At the DFT (r2SCAN) level, Tl2BaTiF8 (P2/m) shows a theoretical lowest direct bandgap of 3.19 eV and a theoretical energy gap including spin-orbit interaction of 3.12 eV. At the r²SCAN+U level, Li2VF6 (P42/mnm) shows an average frequency weighted by the Li partial VDOS of 332 cm⁻¹, an average frequency weighted by the V partial VDOS of 367 cm⁻¹ and an average frequency weighted by the F partial VDOS of 309 cm⁻¹.